{"formula": "Sr8Fe2Ru2O13", "sg": "C2/m", "case": "temperature: 300 K", "xc": "r2SCAN+U", "frequency at 50% cumulative lattice thermal conductivity [1/cm]": 63, "frequency at 90% cumulative lattice thermal conductivity [1/cm]": 167}
{"formula": "VAs3O9", "sg": "Cc", "xc": "r2SCAN+U", "pressure derivative of the band gap [meV/GPa]": -6.6, "computed dE_g/d ln V [eV]": 0.31, "computed a_V (lowest direct gap) [eV]": 0.21, "logarithmic volume derivative of the magnetic moment": 0.03, "bulk modulus [GPa]": 47.7}
{"formula": "GaAlB2N4", "sg": "R3m", "xc": "HLE17", "hole effective mass (harmonic mean over directions) [mₑ]": 0.696}
{"formula": "Ca2RuZnN", "sg": "P4/mmm", "xc": "r2SCAN meta-GGA", "ε_1 at 633 nm": -7.5, "absorptive part ε_2 of the complex permittivity for 633 nm light": 14}